Computed values

1. FeCoO₃ [R3c, no. 161]: r2SCANh maximum magnetic moment on an individual atom 3.87 Bohr magnetons, magnetization 0.00 T, E(lowest non-FM order) − E(FM) -152 meV per magnetic atom
2. full-Heusler VMn₂Si: DFT-r2SCAN maximum magnetic moment on an individual atom 0.87 Bohr magnetons, magnetization 0.26 T, magnitude of the spin polarisation of the Fermi-level density of states 100 %